Computed values

According to DFT-r2SCAN, Ca2Pd2Al (space group C2/c) has a highest phonon frequency ω_max of 328 cm⁻¹, a ⟨ωph⟩ of 155 cm⁻¹, a ΘD from the first moment of the phonon DOS of 297 K, a largest phonon DOS gap of 64 cm⁻¹, a ZPVE of 28.8 meV per atom and a specific heat cv at 298 K of 0.369 kJ/(kg K).
According to r2SCAN+rVV10, ZnN4H8Cl2 (space group C2/m) has a highest phonon frequency ω_max of 3464 cm⁻¹, a highest LO phonon frequency at Γ of 3464 cm⁻¹, a ⟨ωph⟩ of 1162 cm⁻¹, a ΘD from the first moment of the phonon DOS of 2229 K, a largest phonon DOS gap of 1687 cm⁻¹ and a ZPVE of 216.1 meV per atom.
At the DFT-r2SCAN level, BaSbO2Cl (space group Cmcm) shows a highest phonon frequency ω_max of 621 cm⁻¹, a highest LO phonon frequency at Γ of 621 cm⁻¹, a ⟨ωph⟩ of 237 cm⁻¹, a ΘD from the first moment of the phonon DOS of 455 K, a largest phonon DOS gap of 0 cm⁻¹ and a ZPVE of 44.1 meV per atom.
At the r2SCAN+rVV10 level, PtSe2O5 (space group C2/c) shows a highest phonon frequency ω_max of 829 cm⁻¹, a ⟨ωph⟩ of 366 cm⁻¹, a ΘD from the first moment of the phonon DOS of 702 K, a largest phonon DOS gap of 82 cm⁻¹, a ZPVE of 68.1 meV per atom and a specific heat cv at 298 K of 0.346 kJ/(kg K).
At the r2SCAN+rVV10 level, BaSrMgSbP (space group Cmc21) shows a highest phonon frequency ω_max of 316 cm⁻¹, a highest LO phonon frequency at Γ of 316 cm⁻¹, a ⟨ωph⟩ of 146 cm⁻¹, a ΘD from the first moment of the phonon DOS of 279 K, a largest phonon DOS gap of 7 cm⁻¹ and a ZPVE of 27.1 meV per atom.
At the r2SCAN+rVV10 level, InSiSe3 (space group P-31m) shows a highest phonon frequency ω_max of 545 cm⁻¹, a ⟨ωph⟩ of 182 cm⁻¹, a ΘD from the first moment of the phonon DOS of 350 K, a largest phonon DOS gap of 108 cm⁻¹, a ZPVE of 33.9 meV per atom and a specific heat cv at 298 K of 0.301 kJ/(kg K).
Experimentally, Fe2O3 (R-3c) has a Debye temperature of 660 K (calorimetric, near 0 K, from T^3 law). At the r2SCAN+U level, Fe2O3 (space group Pna21) shows a highest phonon frequency ω_max of 738 cm⁻¹, a ⟨ωph⟩ of 362 cm⁻¹, a ΘD from the first moment of the phonon DOS of 695 K, a largest phonon DOS gap of 0 cm⁻¹, a ZPVE of 67.4 meV per atom and a specific heat cv at 298 K of 0.596 kJ/(kg K).
At the DFT-r2SCAN level, Y2MoO6 (space group I41/acd) shows a highest phonon frequency ω_max of 916 cm⁻¹, a ⟨ωph⟩ of 362 cm⁻¹, a ΘD from the first moment of the phonon DOS of 695 K, a largest phonon DOS gap of 122 cm⁻¹, a ZPVE of 67.4 meV per atom and a specific heat cv at 298 K of 0.462 kJ/(kg K).